compound; space group; method; result
Ag₂PrSi₂; I4/mmm, #139; DFT-r2SCAN; "field gradient Vzz (Ag) -3.71 ×10²¹ V/m²; field gradient's asymmetry (Ag) 0.00; field gradient Vzz (Si) 0.92 ×10²¹ V/m²; field gradient's asymmetry (Si) 0.00"
Cs₄GeSb₂Cl₁₂; R3̄m, #166; r2SCAN+rVV10; "field gradient Vzz (Ge) -0.155 ×10²¹ V/m²; field gradient's asymmetry (Ge) 0.00; quadrupole coupling size (Ge) 0.733 MHz; highest NQR line (Ge) 0.122 MHz; field gradient Vzz (Sb) -6.59 ×10²¹ V/m²; field gradient's asymmetry (Sb) 0.00"
Ga₂BaSi₂O₈; C2/c, #15; DFT-r2SCAN; "field gradient Vzz (Ba) -7.27 ×10²¹ V/m²; field gradient's asymmetry (Ba) 0.72; quadrupole coupling size (Ba) 41.5 MHz; highest NQR line (Ba) 22.5 MHz"
HfZr2NiRh2In3; Amm2; DFT-r2SCAN; "field gradient Vzz (Rh) 15.0 ×10²¹ V/m²; field gradient's asymmetry (Rh) 0.04"
Ga₂Ir₂Co₂MnTi; P4̄m2, #115; DFT-r2SCAN; "field gradient Vzz (Ti) 0.28 ×10²¹ V/m²; field gradient's asymmetry (Ti) 0.00; quadrupole coupling size (Ti) 1.68 MHz; highest NQR line (Ti) 0.359 MHz; field gradient Vzz (Mn) -0.30 ×10²¹ V/m²; field gradient's asymmetry (Mn) 0.00"
AgSr₂N; R3̄m, #166; r2SCAN+rVV10; "field gradient Vzz (N) 1.04 ×10²¹ V/m²; field gradient's asymmetry (N) 0.00; quadrupole coupling size (N) 0.513 MHz; highest NQR line (N) 0.385 MHz"
VYSe₄; P1̄, #2; r2SCAN+rVV10; "field gradient Vzz (Y) 2.96 ×10²¹ V/m²; field gradient's asymmetry (Y) 0.84; field gradient Vzz (V) -2.57 ×10²¹ V/m²; field gradient's asymmetry (V) 0.49; quadrupole coupling size (V) 3.23 MHz; highest NQR line (V) 0.675 MHz"
VHSeS; R3m, #160; r2SCAN+rVV10; "field gradient Vzz (V) -1.75 ×10²¹ V/m²; field gradient's asymmetry (V) 0.00; quadrupole coupling size (V) 2.20 MHz; highest NQR line (V) 0.471 MHz; field gradient Vzz (H) -0.75 ×10²¹ V/m²; field gradient's asymmetry (H) 0.00"
BaMgIn2Ga; I-4m2; DFT-r2SCAN; "field gradient Vzz (Ba) 4.58 ×10²¹ V/m²; field gradient's asymmetry (Ba) 0.00; quadrupole coupling size (Ba) 26.1 MHz; highest NQR line (Ba) 13.1 MHz; field gradient Vzz (Mg) -1.41 ×10²¹ V/m²; field gradient's asymmetry (Mg) 0.00"
BaAg6Te4; Cm; r2SCAN+rVV10; "field gradient Vzz (Ba) 4.35 ×10²¹ V/m²; field gradient's asymmetry (Ba) 0.40; quadrupole coupling size (Ba) 24.8 MHz; highest NQR line (Ba) 12.7 MHz"
ZnYSi; P6̄m2, #187; DFT-r2SCAN; "field gradient Vzz (Si) -0.27 ×10²¹ V/m²; field gradient's asymmetry (Si) 0.00"
BaSrCaZn; P4mm; DFT-r2SCAN; "field gradient Vzz (Ba) -11.0 ×10²¹ V/m²; field gradient's asymmetry (Ba) 0.00; quadrupole coupling size (Ba) 63.0 MHz; highest NQR line (Ba) 31.5 MHz"
Ga₂TaHf₃; Fmm2, #42; DFT-r2SCAN; "field gradient Vzz (Ta) -9.66 ×10²¹ V/m²; field gradient's asymmetry (Ta) 0.81; quadrupole coupling size (Ta) 741 MHz; highest NQR line (Ta) 147 MHz; field gradient Vzz (Ga) 7.02 ×10²¹ V/m²; field gradient's asymmetry (Ga) 0.03"
CaGeSi; P2/m, #10; DFT-r2SCAN; "field gradient Vzz (Ge) -7.85 ×10²¹ V/m²; field gradient's asymmetry (Ge) 0.36; quadrupole coupling size (Ge) 37.2 MHz; highest NQR line (Ge) 6.14 MHz; field gradient Vzz (Si) -3.23 ×10²¹ V/m²; field gradient's asymmetry (Si) 0.31"
Mo₆W₃V₂Ta; Cmmm, #65; DFT-r2SCAN; "field gradient Vzz (Ta) 2.20 ×10²¹ V/m²; field gradient's asymmetry (Ta) 0.16; quadrupole coupling size (Ta) 169 MHz; highest NQR line (Ta) 36.1 MHz; field gradient Vzz (V) 0.44 ×10²¹ V/m²; field gradient's asymmetry (V) 0.23"
Ga₉TiSc₂; P4/mmm, #123; DFT-r2SCAN; "field gradient Vzz (Sc) 0.50 ×10²¹ V/m²; field gradient's asymmetry (Sc) 0.00; quadrupole coupling size (Sc) 2.65 MHz; highest NQR line (Sc) 0.567 MHz; field gradient Vzz (Ti) -0.97 ×10²¹ V/m²; field gradient's asymmetry (Ti) 0.00"
Cr₈MgCu₃Se₁₆; R3m, #160; DFT-r2SCAN; "field gradient Vzz (Mg) -0.06 ×10²¹ V/m²; field gradient's asymmetry (Mg) 0.00; quadrupole coupling size (Mg) 0.312 MHz; highest NQR line (Mg) 0.094 MHz"
RhZnSr₂O₆; I4/m, #87; DFT-r2SCAN; "field gradient Vzz (Sr) -4.12 ×10²¹ V/m²; field gradient's asymmetry (Sr) 0.00; quadrupole coupling size (Sr) 30.3 MHz; highest NQR line (Sr) 5.06 MHz; field gradient Vzz (Zn) 1.38 ×10²¹ V/m²; field gradient's asymmetry (Zn) 0.00"
Ba2Rh5Ge4; Fmmm; DFT-r2SCAN; "field gradient Vzz (Ba) 13.0 ×10²¹ V/m²; field gradient's asymmetry (Ba) 0.86; quadrupole coupling size (Ba) 74.4 MHz; highest NQR line (Ba) 41.5 MHz; field gradient Vzz (Ge) -8.73 ×10²¹ V/m²; field gradient's asymmetry (Ge) 0.55"
YTl₂LiCl₆; P2₁/c, #14; r2SCAN+rVV10; "field gradient Vzz (Y) 0.34 ×10²¹ V/m²; field gradient's asymmetry (Y) 0.68"
Sn₂In₃Sr₃; Cmcm, #63; DFT-r2SCAN; "field gradient Vzz (Sn) -6.47 ×10²¹ V/m²; field gradient's asymmetry (Sn) 0.75"
PdCs₂Cl₄; P4/mmm, #123; r2SCAN+rVV10; "field gradient Vzz (Cs) 4.77 ×10²¹ V/m²; field gradient's asymmetry (Cs) 0.71; quadrupole coupling size (Cs) 0.396 MHz; highest NQR line (Cs) 0.080 MHz; field gradient Vzz (Cl) 18.0 ×10²¹ V/m²; field gradient's asymmetry (Cl) 0.18"
MnRb₃H₆; Fm3̄m, #225; DFT-r2SCAN; "field gradient Vzz (Mn) 4.26 ×10²¹ V/m²; field gradient's asymmetry (Mn) 0.00; quadrupole coupling size (Mn) 34.0 MHz; highest NQR line (Mn) 10.2 MHz; field gradient Vzz (H) 0.91 ×10²¹ V/m²; field gradient's asymmetry (H) 0.07"
YRhO3; Pnma; DFT-r2SCAN; "field gradient Vzz (Y) -8.59 ×10²¹ V/m²; field gradient's asymmetry (Y) 0.48; field gradient Vzz (Rh) -3.19 ×10²¹ V/m²; field gradient's asymmetry (Rh) 0.91"
ordered CaNi₂Ge₀.₅Si₀.₅; P3̄m1, #164; DFT-r2SCAN; "field gradient Vzz (Ca) -3.77 ×10²¹ V/m²; field gradient's asymmetry (Ca) 0.00; quadrupole coupling size (Ca) 3.72 MHz; highest NQR line (Ca) 0.796 MHz; field gradient Vzz (Ge) 14.6 ×10²¹ V/m²; field gradient's asymmetry (Ge) 0.00"
Y4CBiSb; Cmcm; r2SCAN+rVV10; "field gradient Vzz (Sb) -7.91 ×10²¹ V/m²; field gradient's asymmetry (Sb) 0.03; quadrupole coupling size (Sb) 104 MHz; highest NQR line (Sb) 31.2 MHz"
YKRb₂Cl₆; P2₁/c, #14; r2SCAN+rVV10; "field gradient Vzz (Rb) -1.77 ×10²¹ V/m²; field gradient's asymmetry (Rb) 0.43; quadrupole coupling size (Rb) 5.72 MHz; highest NQR line (Rb) 2.95 MHz; field gradient Vzz (K) 0.52 ×10²¹ V/m²; field gradient's asymmetry (K) 0.47"
FeNi₂Ge; P2₁/m, #11; DFT-r2SCAN; "field gradient Vzz (Fe) 2.67 ×10²¹ V/m²; field gradient's asymmetry (Fe) 0.98; field gradient Vzz (Ge) 2.46 ×10²¹ V/m²; field gradient's asymmetry (Ge) 0.25; quadrupole coupling size (Ge) 11.7 MHz; highest NQR line (Ge) 1.93 MHz"
ZnAuNi; P2₁/m, #11; DFT-r2SCAN; "field gradient Vzz (Ni) 1.39 ×10²¹ V/m²; field gradient's asymmetry (Ni) 0.18; quadrupole coupling size (Ni) 5.46 MHz; highest NQR line (Ni) 2.74 MHz; field gradient Vzz (Zn) 2.12 ×10²¹ V/m²; field gradient's asymmetry (Zn) 0.47"
BaNbO₁₆I₅; Cc, #9; DFT-r2SCAN; "field gradient Vzz (Ba) -8.70 ×10²¹ V/m²; field gradient's asymmetry (Ba) 0.99; quadrupole coupling size (Ba) 49.7 MHz; highest NQR line (Ba) 28.6 MHz; field gradient Vzz (Nb) -1.30 ×10²¹ V/m²; field gradient's asymmetry (Nb) 0.83"
SnCsSbI₆; P312, #149; r2SCAN+rVV10; "field gradient Vzz (Sb) -0.38 ×10²¹ V/m²; field gradient's asymmetry (Sb) 0.00; quadrupole coupling size (Sb) 4.93 MHz; highest NQR line (Sb) 1.48 MHz; field gradient Vzz (I) 30.4 ×10²¹ V/m²; field gradient's asymmetry (I) 0.98"
BiSn₅Au₄; Immm, #71; DFT-r2SCAN; "field gradient Vzz (Bi) 21.5 ×10²¹ V/m²; field gradient's asymmetry (Bi) 0.36; quadrupole coupling size (Bi) 220 MHz; highest NQR line (Bi) 36.2 MHz"